| formula | symmetry | method | result |
|---|---|---|---|
| calcium titanium nitride (CaTiN$_{2}$) | Pmmn, orthorhombic | HSE06 + spin-orbit coupling | undoped conductivity over relaxation time (a, 900 K) 0.00011 ×10¹⁸ per Ω m s; undoped conductivity over relaxation time (b, 900 K) 0.00010 ×10¹⁸ per Ω m s; undoped conductivity over relaxation time (c, 900 K) 9.4e-06 ×10¹⁸ per Ω m s |
| intermetallic IrAl$_{3}$ | P6$_{3}$/mmc, hexagonal | HSE06 + spin-orbit coupling | undoped conductivity over relaxation time (300 K) 220 ×10¹⁸ per Ω m s; undoped conductivity over relaxation time (600 K) 220 ×10¹⁸ per Ω m s; undoped conductivity over relaxation time (900 K) 220 ×10¹⁸ per Ω m s |